DFT results

Q: What does r2SCAN give for tetragonal TlSmMo2O8 in P4/nnc?
A: The highest infrared-active longitudinal optical mode frequency is 927 1/cm.

Q: What does r2SCAN give for Ag3(SeO4)F in P-43m?
A: The highest infrared-active longitudinal optical mode frequency is 849 1/cm.

Q: What does r2SCAN give for tetragonal YTaO4 in I41/a?
A: The highest infrared-active longitudinal optical mode frequency is 813 1/cm.

Task: estimate the r2SCAN result for cubic Ba2SrSeO6 in Fm-3m.
Answer: highest infrared-active longitudinal optical mode frequency 689 1/cm

Task: estimate the r2SCAN+U and HSE06 result for orthorhombic ZnCo3F8 in C222.
Answer: highest infrared-active longitudinal optical mode frequency 512 1/cm

Q: What does r2SCAN and r2SCAN+rVV10 give for tetragonal Zn3BeTe4 in I-42m?
A: The highest infrared-active longitudinal optical mode frequency is 448 1/cm.

Q: What does r2SCAN and r2SCAN+rVV10 give for trigonal SrBr2·6H2O in P321?
A: The highest infrared-active longitudinal optical mode frequency is 3666 1/cm.

Q: What does r2SCAN+rVV10 and HSE06 give for rhombohedral NaGdSe2 in R-3m?
A: The highest infrared-active longitudinal optical mode frequency is 221 1/cm.